{"formula": "Tb2Ni2In intermetallic", "sg": "Cmmm, no. 65", "xc": "DFT (r2SCAN)", "elastic constant (C44) [GPa]": 44.0, "elastic constant (C55) [GPa]": 50.1, "elastic constant (C66) [GPa]": 58.0}
{"formula": "La(SH)S", "sg": "P21/m, no. 11", "xc": "DFT (r2SCAN)", "remark": "elastically unstable", "elastic constant (C46) [GPa]": 0.2}
{"formula": "holmium platinum silicide HoPtSi", "sg": "Pnma, no. 62", "xc": "DFT (r2SCAN)", "elastic constant (C44) [GPa]": 93.1, "elastic constant (C55) [GPa]": 75.5, "elastic constant (C66) [GPa]": 55.5}
{"formula": "CaMgSn intermetallic", "sg": "P4/nmm, no. 129", "xc": "DFT (r2SCAN)", "elastic constant (C11) [GPa]": 96.1, "elastic constant (C12) [GPa]": 7.9, "elastic constant (C13) [GPa]": 25.0, "elastic constant (C33) [GPa]": 79.8, "elastic constant (C44) [GPa]": 31.7, "elastic constant (C66) [GPa]": 28.0}
{"formula": "CuPdP2O7", "sg": "C2/c", "xc": "DFT (r2SCAN)", "elastic constant (C11) [GPa]": 170, "elastic constant (C12) [GPa]": 41.1, "elastic constant (C13) [GPa]": 45.1, "elastic constant (C22) [GPa]": 69.2, "elastic constant (C23) [GPa]": 60.8, "elastic constant (C33) [GPa]": 87.2}
{"formula": "Ta3In", "sg": "P4/mmm", "xc": "DFT (r2SCAN)", "elastic constant (C11) [GPa]": 256, "elastic constant (C12) [GPa]": 150, "elastic constant (C13) [GPa]": 122, "elastic constant (C33) [GPa]": 234, "elastic constant (C44) [GPa]": 101, "elastic constant (C66) [GPa]": 108}
{"formula": "Sr2AgSn3 intermetallic", "sg": "Cm, no. 8", "xc": "DFT (r2SCAN)", "elastic constant (C11) [GPa]": 67.1, "elastic constant (C12) [GPa]": 37.8, "elastic constant (C13) [GPa]": 20.8, "elastic constant (C22) [GPa]": 64.8, "elastic constant (C23) [GPa]": 32.0, "elastic constant (C33) [GPa]": 82.4}
{"formula": "Ca2OTe", "sg": "P4/nmm", "xc": "DFT (r2SCAN)", "elastic constant (C11) [GPa]": 86.6, "elastic constant (C12) [GPa]": 82.2, "elastic constant (C13) [GPa]": 19.4, "elastic constant (C33) [GPa]": 102, "elastic constant (C44) [GPa]": 21.4, "elastic constant (C66) [GPa]": 63.9}
{"formula": "Sc4AsTeSe2", "sg": "P2/m", "xc": "DFT (r2SCAN)", "elastic constant (C11) [GPa]": 141, "elastic constant (C12) [GPa]": 45.8, "elastic constant (C13) [GPa]": 54.5, "elastic constant (C22) [GPa]": 143, "elastic constant (C23) [GPa]": 56.0, "elastic constant (C33) [GPa]": 131}
{"formula": "La3GeTe2", "sg": "Immm, no. 71", "xc": "r2SCAN+rVV10", "elastic constant (C44) [GPa]": 21.1, "elastic constant (C55) [GPa]": 63.6, "elastic constant (C66) [GPa]": 20.9}
{"formula": "indium tin oxide In2Sn2O7", "sg": "Fd-3m, no. 227", "xc": "DFT (r2SCAN)", "elastic constant (C11) [GPa]": 352, "elastic constant (C12) [GPa]": 105, "elastic constant (C44) [GPa]": 60.5}
{"formula": "Pd2Zn3Al2 intermetallic", "sg": "C2/m, no. 12", "xc": "DFT (r2SCAN)", "elastic constant (C46) [GPa]": -3.6}
{"formula": "YPtAl", "sg": "Pnma", "xc": "DFT (r2SCAN)", "elastic constant (C44) [GPa]": 66.5, "elastic constant (C55) [GPa]": 17.4, "elastic constant (C66) [GPa]": 34.9}
{"formula": "HfTi2B6", "sg": "P6/mmm", "xc": "DFT (r2SCAN)", "elastic constant (C11) [GPa]": 651, "elastic constant (C12) [GPa]": 64.0, "elastic constant (C13) [GPa]": 110, "elastic constant (C33) [GPa]": 459, "elastic constant (C44) [GPa]": 260}
{"formula": "HoPt3 intermetallic", "sg": "Pm-3m, no. 221", "xc": "DFT (r2SCAN)", "elastic constant (C11) [GPa]": 275, "elastic constant (C12) [GPa]": 153, "elastic constant (C44) [GPa]": 96.5}
{"formula": "CaCo2Ga3 intermetallic", "sg": "P6/mmm, no. 191", "xc": "DFT (r2SCAN)", "elastic constant (C11) [GPa]": 163, "elastic constant (C12) [GPa]": 51.0, "elastic constant (C13) [GPa]": 68.3, "elastic constant (C33) [GPa]": 206, "elastic constant (C44) [GPa]": 64.2}
{"formula": "copper hafnium selenide Cu3HfSe4", "sg": "P-43m, no. 215", "xc": "DFT (r2SCAN)", "elastic constant (C11) [GPa]": 66.3, "elastic constant (C12) [GPa]": 16.1, "elastic constant (C44) [GPa]": 13.1}
{"formula": "Mg3Au2Zn2 intermetallic", "sg": "Cmmm, no. 65", "xc": "DFT (r2SCAN)", "elastic constant (C44) [GPa]": 20.4, "elastic constant (C55) [GPa]": 38.9, "elastic constant (C66) [GPa]": 47.8}
{"formula": "CrFe2Ni6", "sg": "Fmmm", "xc": "DFT (r2SCAN)", "elastic constant (C44) [GPa]": 137, "elastic constant (C55) [GPa]": 140, "elastic constant (C66) [GPa]": 125}
{"formula": "CoFeO(PO4)", "sg": "Pnma, no. 62", "xc": "r2SCAN+U", "elastic constant (C44) [GPa]": 77.3, "elastic constant (C55) [GPa]": 54.2, "elastic constant (C66) [GPa]": 55.1}
{"formula": "BaSr5S6", "sg": "C2/m", "xc": "r2SCAN+rVV10", "elastic constant (C46) [GPa]": 12.4}
{"formula": "yttrium cobalt silicide Y12Co6Si", "sg": "Im-3, no. 204", "xc": "DFT (r2SCAN)", "elastic constant (C11) [GPa]": 102, "elastic constant (C12) [GPa]": 34.2, "elastic constant (C44) [GPa]": 33.8}
{"formula": "Ti3InN", "sg": "C2/m", "xc": "DFT (r2SCAN)", "elastic constant (C44) [GPa]": 85.1, "elastic constant (C55) [GPa]": 54.0, "elastic constant (C66) [GPa]": 84.8, "elastic constant (C15) [GPa]": 1.6, "elastic constant (C25) [GPa]": -26.8, "elastic constant (C35) [GPa]": 12.0}
{"formula": "magnesium cobalt ruthenium carbide MgCo2RuC", "sg": "P4/mmm, no. 123", "xc": "DFT (r2SCAN)", "elastic constant (C11) [GPa]": 321, "elastic constant (C12) [GPa]": 88.5, "elastic constant (C13) [GPa]": 92.0, "elastic constant (C33) [GPa]": 469, "elastic constant (C44) [GPa]": 61.9, "elastic constant (C66) [GPa]": 38.8}
{"formula": "C10H8N2O4Zn", "sg": "P-1, no. 2", "xc": "r2SCAN+rVV10", "elastic constant (C44) [GPa]": 9.8, "elastic constant (C55) [GPa]": 11.2, "elastic constant (C66) [GPa]": 6.1, "elastic constant (C14) [GPa]": 0.0, "elastic constant (C15) [GPa]": 4.8, "elastic constant (C16) [GPa]": -0.1}
{"formula": "rubidium sodium cobalt oxide Rb2Na4Co2O5", "sg": "P42/mnm, no. 136", "xc": "r2SCAN+U", "elastic constant (C11) [GPa]": 85.0, "elastic constant (C12) [GPa]": 35.0, "elastic constant (C13) [GPa]": 32.1, "elastic constant (C33) [GPa]": 63.2, "elastic constant (C44) [GPa]": 2.9, "elastic constant (C66) [GPa]": 30.2}
{"formula": "V2RuPt", "sg": "C2/m", "xc": "DFT (r2SCAN)", "elastic constant (C44) [GPa]": 97.4, "elastic constant (C55) [GPa]": 93.4, "elastic constant (C66) [GPa]": 111, "elastic constant (C15) [GPa]": 1.9, "elastic constant (C25) [GPa]": -2.8, "elastic constant (C35) [GPa]": -1.4}
{"formula": "manganese cobalt boride MnCoB2", "sg": "Pmn21, no. 31", "xc": "DFT (r2SCAN)", "elastic constant (C11) [GPa]": 484, "elastic constant (C12) [GPa]": 199, "elastic constant (C13) [GPa]": 197, "elastic constant (C22) [GPa]": 384, "elastic constant (C23) [GPa]": 135, "elastic constant (C33) [GPa]": 433}
{"formula": "Sc3CrMn8 intermetallic", "sg": "P1, no. 1", "xc": "DFT (r2SCAN)", "elastic constant (C44) [GPa]": 48.4, "elastic constant (C55) [GPa]": 56.4, "elastic constant (C66) [GPa]": 52.2, "elastic constant (C14) [GPa]": 2.8, "elastic constant (C15) [GPa]": 4.7, "elastic constant (C16) [GPa]": 1.3}
{"formula": "BaGeS3", "sg": "C2/m", "xc": "r2SCAN+rVV10", "elastic constant (C44) [GPa]": 21.6, "elastic constant (C55) [GPa]": 23.7, "elastic constant (C66) [GPa]": 9.8, "elastic constant (C15) [GPa]": 6.9, "elastic constant (C25) [GPa]": -0.3, "elastic constant (C35) [GPa]": 6.9}
{"formula": "YMg4Zn2", "sg": "Cmmm", "xc": "DFT (r2SCAN)", "elastic constant (C11) [GPa]": 109, "elastic constant (C12) [GPa]": 8.5, "elastic constant (C13) [GPa]": 44.3, "elastic constant (C22) [GPa]": 102, "elastic constant (C23) [GPa]": 50.2, "elastic constant (C33) [GPa]": 54.6}
{"formula": "Ba2Mg3Pd2 intermetallic", "sg": "C2/m, no. 12", "xc": "DFT (r2SCAN)", "elastic constant (C44) [GPa]": 25.0, "elastic constant (C55) [GPa]": 17.5, "elastic constant (C66) [GPa]": 19.4, "elastic constant (C15) [GPa]": -0.9, "elastic constant (C25) [GPa]": 0.2, "elastic constant (C35) [GPa]": 4.0}